Calculated properties

DFT (PBEsol) run on CaPdF6 in Fm-3m, +3% biaxial strain in the (111) plane, other dimensions held finished: frequency of the lowest Γ-point optical mode (negative values denote imaginary frequencies) = 36.32 cm⁻¹, average electronic part of the relative permittivity = 2.307, polarization-averaged long-wavelength refractive index = 1.519, birefringence n∥ − n⊥ relative to the optic axis = -0.005
r2SCAN meta-GGA run on Ag₂Y₅Te in I4/mcm finished: nearest-neighbour bond length d(Y–Ag) = 3.01 angstrom, nearest-neighbour bond length d(Y–Te) = 3.22 angstrom